First-principles data

InFeRuTa (F-43m); vdW-DF3-opt2; volume of the conventional unit cell: 239.7 Å³; number of atoms in the cell: 16
Al3Ga3PAs5 (P3m1); GFN1-xTB (tight binding); volume of the conventional unit cell: 271.8 Å³; number of formula units Z: 1
B1 lead sulphide; RPBE; unit cell volume (Z = 4): 223.9 Å³
CdNa4N2 (R-3m); DFT (PBEsol); conventional cell volume (hexagonal axes): 362.6 Å³; number of atoms in the cell: 21
Cu12SbAs3 (R3c); DFT (r2SCAN); unit cell volume (hexagonal axes): 1359 Å³; number of atoms in the cell: 96; volume per atom: 14.16 Å³
Fe5NiO8 (R-3m); r2SCAN+U; unit cell volume (hexagonal axes): 448.6 Å³; number of formula units Z: 3
PtLaSi (P2_13); DFT (r2SCAN); volume of the conventional unit cell (Z = 4): 269.0 Å³; volume per atom: 22.42 Å³
Cu2Ba (P6/mmm); MACE-MPA-0 (machine-learned potential); unit cell volume: 76.02 Å³; number of formula units Z: 1